DFT results

DFT (r2SCAN) run on CuNpF6 in No. 87 finished: energy above hull = 62 meV/atom, cohesive energy = 4.82 eV/atom, density = 4.93 g/cm³, formation energy with spin-orbit coupling = -3.125 eV/atom
DFT (r2SCAN) run on Eu2(C2O4)(HPO3)2·4H2O in No. 2 finished: energy above hull = 108 meV/atom, cohesive energy = 4.66 eV/atom, density = 3.20 g/cm³
DFT (r2SCAN) run on TlBa2Cu2CmO7 in No. 25 finished: energy above hull = 0.0 meV/atom, cohesive energy = 4.90 eV/atom, density = 8.39 g/cm³, net moment = 0.00 μB per formula unit, formation energy with spin-orbit coupling = -1.998 eV/atom
DFT (r2SCAN) run on germanium dioxide in No. 119 finished: energy above hull = 86 meV/atom, cohesive energy = 4.92 eV/atom, density = 3.38 g/cm³; vs experiment: GeO2 (phase not stated): density 4.228 g/cm³ (298 K); GeO2 (rutile, P42/mnm): cohesive energy 340.9 kcal/mol
r²SCAN+rVV10 run on NaLiPr2Te4 in No. 10 (remark: 4f levels left out) finished: energy above hull = 13 meV/atom, density = 5.33 g/cm³, formation energy with spin-orbit coupling = -1.530 eV/atom
r²SCAN+rVV10 run on SmSeCl in No. 59 (remark: 4f levels left out) finished: energy above hull = 69 meV/atom, density = 4.91 g/cm³
DFT (r2SCAN) run on Cs3PdH7 in No. 127 finished: energy above hull = 3 meV/atom, cohesive energy = 2.33 eV/atom, density = 3.87 g/cm³
r²SCAN+rVV10 run on C6H18CoHgN4Sb2Se5 in P-1 finished: energy above hull = 71 meV/atom, cohesive energy = 3.79 eV/atom, density = 3.80 g/cm³, formation energy with spin-orbit coupling = -0.212 eV/atom
r²SCAN+rVV10 run on Ba4SbAsI2 in No. 10 finished: energy above hull = 8 meV/atom, cohesive energy = 3.91 eV/atom, density = 4.80 g/cm³, formation energy with spin-orbit coupling = -1.700 eV/atom
DFT (r2SCAN) run on KSr(CO3)F in P-6m2 finished: energy above hull = 8 meV/atom, cohesive energy = 5.41 eV/atom, density = 3.04 g/cm³
DFT (r2SCAN) run on Ba2Mg2GeSi in No. 187 finished: energy above hull = 91 meV/atom, cohesive energy = 3.14 eV/atom, density = 3.82 g/cm³
DFT (r2SCAN) run on NaMgP in No. 129 finished: energy above hull = 0.0 meV/atom, cohesive energy = 2.83 eV/atom, density = 2.00 g/cm³